Ba2IrSiO6 (space group Fm-3m) by r2SCAN (remark: the magnetic order is undecided) → net magnetic moment 0.99 μB per formula unit
TlGa2F9 (space group P321) by r²SCAN+rVV10 → net magnetic moment 0.00 μB per formula unit
Cd15IrO8Te8 (space group P1) by r2SCAN → net magnetic moment 0.00 μB per formula unit
HfZr4C5 (space group I4/mmm) by r2SCAN → net magnetic moment 0.00 μB per formula unit
AuGaSiF6 (space group P-1) by r2SCAN → net magnetic moment 0.00 μB per formula unit
Cs2KMoCl6 (space group Fm-3m) by HSE06 (remark: other calculations of this phase find no net moment) → net magnetic moment 3.0 μB per formula unit
monoclinic MnV2O6 by r²SCAN+rVV10 → net magnetic moment 5.00 μB per formula unit
MnBBiO (space group Pmc2_1) by LDA → net magnetic moment 0.00 μB per formula unit
ZnAl2TiN4 (space group Pc) by r2SCAN → net magnetic moment 0.00 μB per formula unit
CsKReBr6 (space group F-43m) by PBEsol+SOC (remark: not the ground state) → net magnetic moment 2.86 μB per formula unit
HfCo2 (space group P6_3/mmc) by r2SCAN → net magnetic moment 2.27 μB per formula unit
RhNi4 (space group I4/m) by PBEsol+SOC → net magnetic moment 3.41 μB per formula unit